DFT results

crystal	method	result
Si₂N₂O(100) [Cmc2₁] covered by Se(101̄0) [P3₁21], coincidence cell 4	r2SCAN+rVV10	shortest distance across the interface 1.85 Å
Ca₂Ta₂O₇(100) [Fd3̄m] covered by Ag₂BaSnSe₄(001) [I222]	r2SCAN+rVV10	shortest distance across the interface 2.09 Å; interface dipole barrier 0.26 eV
InS(101) [Pnnm] covered by Ti(101̄1) [P6₃/mmc]	r2SCAN+rVV10	shortest distance across the interface 2.29 Å; interface dipole barrier -0.698 eV
AlSb(110) [F4̄3m] covered by BiPO₄(101̄0) [P3₁21]	r2SCAN+rVV10	shortest distance across the interface 1.77 Å; interface dipole barrier 0.624 eV
Pnma PdSi(111) on Cmc21 Bi2GeO5(110)	r2SCAN+rVV10	shortest distance across the interface 1.64 Å; interface dipole barrier 1.86 eV
Si₃Ge(112) [P4̄m2] [diamond structure (110)] covered by Mg(0001) [P6₃/mmc]	r2SCAN+rVV10	shortest distance across the interface 2.64 Å; interface dipole barrier -0.896 eV
Fm-3m Ag(100) on 4H SiC(10-10)	r2SCAN+rVV10	shortest distance across the interface 2.19 Å; interface dipole barrier -0.847 eV
MoO₃(100) [Pnma] covered by VH₂(110) [Fm3̄m]	r2SCAN+rVV10	shortest distance across the interface 1.61 Å; interface dipole barrier -2.65 eV